{"compound": "fcc Pt(110) grown on rhombohedral RbLaO2(10-14), lattice match 2", "method": "r²SCAN+rVV10", "shortest film–substrate distance [Å]": 2.09, "interfacial dipole [eV]": 3.52}
{"compound": "rhombohedral LaOF", "system": "evaluated at temperature T = 600 K", "method": "DFT (r2SCAN)", "lattice thermal conductivity κ_L of an individual 100 nm crystallite along the a axis [W m⁻¹ K⁻¹]": 3.2, "intragranular κ_lat along the b axis (grain size 100 nm) [W m⁻¹ K⁻¹]": 3.2, "lattice thermal conductivity κ_L of an individual 100 nm crystallite along the c axis [W m⁻¹ K⁻¹]": 2.0}
{"compound": "Nd6Mg23C", "space_group": "Fm-3m", "method": "DFT (r2SCAN)", "⟨q_Bader⟩(Nd) [e]": 1.13, "⟨q_Bader⟩(Mg) [e]": -0.20, "⟨q_Bader⟩(C) [e]": -2.13}
{"compound": "BaBePuN3", "space_group": "P21/m", "method": "DFT (r2SCAN)", "free-carrier plasma frequency [eV]": 1.27, "Fermi-surface rms average of v_F [×10⁵ m/s]": 2.63, "λ × ρ_0 [×10⁻¹⁶ Ω m²]": 88.5, "lowest plasma frequency ω_p [eV]": 0.17, "maximum plasma frequency [eV]": 1.87, "resistivity–mean free path product along the best axis [×10⁻¹⁶ Ω m²]": 45.2}
{"compound": "face-centered cubic Ag(111) grown on cubic InAs(110), lattice match 3", "method": "r²SCAN+rVV10", "shortest film–substrate distance [Å]": 2.61, "interfacial dipole [eV]": -0.0506}
{"compound": "monoclinic ZrO2", "space_group": "P21/c", "system": "Nb at the Zr position neighboring an O vacancy defect", "method": "PBE0", "(+2/+3) defect level above the top of the valence band [eV]": 3.49, "(+1/+2) defect level above the top of the valence band [eV]": 4.08, "(0/+1) defect level above the top of the valence band [eV]": 4.27, "(-1/0) defect level above the top of the valence band [eV]": 4.92, "(-2/-1) defect level above the top of the valence band [eV]": 5.54, "(-3/-2) defect level above the top of the valence band [eV]": 5.61}
{"compound": "paraelectric Sn2P2S6", "method": "DFT (r2SCAN)", "average on-site force constant of Sn [N/m]": 53, "average on-site force constant of P [N/m]": 367, "average on-site force constant of S [N/m]": 138}
{"compound": "Sr2Ga3Ge4", "space_group": "Cmce", "method": "DFT (r2SCAN)", "calculated E_gap [eV]": 0.00}
{"compound": "BPS4", "space_group": "I222", "method": "r²SCAN and r²SCAN+rVV10", "remark": "signs depend on the cell's orientation", "electronic contribution to the electro-optic coefficient r41 [pm/V]": 1.32, "electronic contribution to the electro-optic coefficient r52 [pm/V]": 0.82, "electronic contribution to the electro-optic coefficient r63 [pm/V]": 0.88}
{"compound": "CoCuBi", "space_group": "F-43m", "method": "DFT (PBEsol)", "mean density of states in a window of roughly ±0.2 eV centred on E_F [states/eV per atom]": 0.906, "mean Fermi speed [10⁵ m/s]": 4.309, "spin polarization P close to the Fermi level [%]": -24.47, "largest atomic spin magnetic moment [μB]": 0.760}
{"compound": "Ca3Hg2In", "space_group": "P4/mmm", "method": "DFT (r2SCAN)", "⟨q_Bader⟩(Ca) [e]": 1.34, "⟨q_Bader⟩(Hg) [e]": -1.38, "⟨q_Bader⟩(In) [e]": -1.27}
{"compound": "BaSm2ZnO5", "space_group": "Pnma", "method": "r²SCAN0", "ε_s": 20.0, "experiment": "static permittivity 18.5 (ceramic, microwave frequency (GHz))"}
{"compound": "Cs2TiI2Br4", "space_group": "I4/mmm", "method": "r²SCAN+rVV10", "electron effective mass m* [m_0]": 2.60}
{"compound": "La2N2S", "space_group": "C2/c", "method": "DFT (r2SCAN)", "electron m* at 4° relative to the c axis [m_0]": 0.43, "electron effective mass along [010] [m_0]": 0.64, "electron effective mass at 4° from the normal to the bc plane [m_0]": 0.65}
{"compound": "BaCd2AsP", "space_group": "P3m1", "method": "r²SCAN+rVV10", "m_h (∥ ab) [m_0]": 0.31, "hole effective mass along the c axis [m_0]": 0.69}
{"compound": "Rh5Zn4Al", "space_group": "P4/mmm", "method": "DFT (r2SCAN)", "ρλ along the worst axis [×10⁻¹⁶ Ω m²]": 13.3}
{"compound": "SrGeF", "space_group": "R-3m", "system": "evaluated at temperature T = 600 K", "method": "DFT (r2SCAN)", "κ_L [W m⁻¹ K⁻¹]": 3.2, "monoisotopic lattice thermal conductivity [W m⁻¹ K⁻¹]": 3.3, "phonon thermal conductivity for a grain size of 100 nm [W m⁻¹ K⁻¹]": 2.6, "lattice thermal diffusivity (D_lat) [mm²/s]": 1.7, "constant-volume heat capacity [MJ/(m³ K)]": 1.95, "anharmonic linewidth/frequency (heat-capacity-weighted, %)": 5.0}
{"compound": "Cu2RuO5", "space_group": "P4mm", "method": "r²SCAN+rVV10", "layer thickness between outermost atomic planes [Å]": 2.56, "relaxation strain of the exfoliated layer [%]": 0.0, "bulk interlayer spacing [Å]": 4.87, "shortest interatomic distance between layers [Å]": 3.02}
{"compound": "Mg3B2N4", "space_group": "P42/nnm", "method": "hybrid DFT (HSE06)", "net magnetic moment μ [Bohr magnetons per atom]": 0.00}
{"compound": "ZnO(0001) contacted by Pt7Cu", "method": "DFT (r2SCAN)", "interface energy [J m-2]": 1.51}
{"compound": "FrRbCu2Po2", "space_group": "Cm", "method": "r²SCAN+rVV10", "principal EFG component V_zz at the Fr site [×10²¹ V/m²]": 8.73, "EFG asymmetry (Fr)": 0.52, "principal EFG component V_zz at the Rb site [×10²¹ V/m²]": -1.59, "EFG asymmetry (Rb)": 0.84, "Rb quadrupolar coupling constant C_Q (absolute value) [MHz]": 5.13, "highest nuclear quadrupole resonance frequency of rubidium [MHz]": 2.85}
{"compound": "Ca2HgF6", "space_group": "Immm", "method": "DFT (r2SCAN)", "principal EFG component V_zz at the Ca site [×10²¹ V/m²]": -0.056, "EFG asymmetry (Ca)": 0.81, "Ca quadrupolar coupling constant C_Q (absolute value) [MHz]": 0.056, "highest nuclear quadrupole resonance frequency of calcium [MHz]": 0.011}
{"compound": "Ba4Sr8Ca", "space_group": "R-3m", "system": "(10-113) surface, ending in Ba4Sr8Ca over Ba4Sr8Ca", "method": "DFT (r2SCAN)", "surface formation energy [J m-2]": 0.37}
{"compound": "monoclinic ZnAs2(010) grown on tetragonal Nd2O2Te(103)", "method": "r²SCAN+rVV10", "ideal work of separation [J m-2]": 0.50, "shortest film–substrate distance [Å]": 3.23, "interfacial dipole [eV]": 0.45}